Simulation summary

At the PET-OMat-S (machine-learned potential) level, TiMoC (space group I41md) (remark: without LO-TO splitting) shows a highest optical phonon frequency at Γ of 671 1/cm.
At the DFT-PBEsol level, zinc-blende ZnS ((001) plane strained biaxially by +2.4%, remaining dimensions unchanged) (remark: doubtful) shows an average in-plane stress (tensile positive) of 3.545 GPa.
According to DFT (r2SCAN), HfAuAl (space group P-62m, hexagonal) has a cell volume per atom of 18.1 Å³ per atom.
At the Boltzmann equation in PET-MAD, on a structure that the potential relaxed and DFT didn't level, LiO (space group C2/m) (temperature: 300) shows a relative weight of the Wigner coherence term in κ_lat at room temperature (BTE with an ML interatomic potential) of 3 %, a fractional four-phonon scattering rate Γ4/Γ_tot of heat-carrying phonons at room temperature from the Boltzmann transport equation (BTE) using an ML interatomic potential of 18 % and a MLIP-BTE mean free path Λ50 at 50% thermal conductivity accumulation at room temperature of 10.1 nm.
At the PBEsol+D3 level, In2AlPAs2 (space group P3m1, trigonal) (remark: doubtful: it includes the strain energy of another functional's geometry) shows a ΔEf of -0.27 eV per atom.
At the DFT (r2SCAN) level, delafossite LaCuO2 (space group R-3m, rhombohedral) (remark: doubtful) shows a hole effective mass (harmonic mean over directions) of 2.037 mₑ.
At the r2SCAN+U level, NiMnMoO6 (space group P312, trigonal) shows a net magnetic moment μ of 0.11 μ_B/atom.
According to DFT (r2SCAN), CuPt-ordered In2PAs has a cell parameter a of 4.245 Å and a unit-cell edge length c of 20.81 Å.